Simulation summary

According to DFT-HSE06, GaHfNbO6 in No. 102 has a ΔE_f of -2.77 eV per atom.

At the DFT-r2SCAN level, Ba2ZnN2 in No. 139 shows a ΔE_f of -0.61 eV per atom.

At the DFT-r2SCAN level, Pd3InSi4 in No. 12 shows a ΔE_f of -0.33 eV per atom.

At the DFT-r2SCAN level, LuHf2TaC4 in R-3m shows a ΔE_f of -0.86 eV per atom.

According to r2SCAN+rVV10, AgVO3·H2O in No. 62 has a ΔE_f of -1.52 eV per atom.

At the DFT-PBEsol level, Hf3TiRh2 in No. 123 shows a ΔE_f of -0.57 eV per atom.

According to r2SCAN+rVV10, CsH2F in No. 59 has a ΔE_f of -1.43 eV per atom.

At the r2SCAN+U+rVV10 level, (NH4)2CrF5 in Pnma shows a ΔE_f of -1.51 eV per atom.

According to DFT-HSE06, PbAg2AlSe4 in No. 23 (remark: doubtful: it includes the strain energy of another functional's geometry) has a ΔE_f of -0.47 eV per atom.

According to r2SCAN+rVV10, Rb2KAu3As2 in No. 166 has a ΔE_f of -0.53 eV per atom.

At the DFT-r2SCAN level, La2MgIr3Ga4 in No. 115 shows a ΔE_f of -0.70 eV per atom.

According to DFT-r2SCAN, Ca4MgSn3 in I4/mcm has a ΔE_f of -0.71 eV per atom.

At the r2SCAN+U level, a chemically disordered alloy of Ta2V0.25Ni0.75O6 in No. 136 shows a ΔE_f of -2.85 eV per atom.

At the DFT-r2SCAN level, Sn2Ge2S3Te in No. 6 (remark: doubtful: it includes the strain energy of another functional's geometry) shows a ΔE_f of -0.27 eV per atom.

According to SevenNet-l3i5 (machine-learned potential), Li3AgO4 in No. 47 has a ΔE_f of -0.91 eV per atom.

At the DFT-r2SCAN level, Sc6RuSb2 in No. 189 shows a ΔE_f of -0.76 eV per atom.

According to DFT-PBEsol, V4In2CO in No. 164 has a ΔE_f of -0.64 eV per atom.

At the r2SCAN+rVV10 level, mercury(I) tellurite in No. 28 shows a ΔE_f of -0.69 eV per atom.

According to r2SCAN+rVV10, Sb3Te2S in No. 164 has a ΔE_f of -0.15 eV per atom.

At the DFT-r2SCAN level, CaCo4Ge6 in No. 121 shows a ΔE_f of -0.23 eV per atom.

According to DFT-PBEsol, CeCuOSe in No. 129 has a ΔE_f of -1.91 eV per atom.

At the DFT-r2SCAN level, HfFe6Ga6 in No. 71 shows a ΔE_f of -0.25 eV per atom.

At the DFT-HSE06 level, Bi2Ge2O7 in No. 227 shows a ΔE_f of -1.37 eV per atom.

According to r2SCAN+rVV10, Y4TeSe3 in P63/mmc has a ΔE_f of -1.94 eV per atom.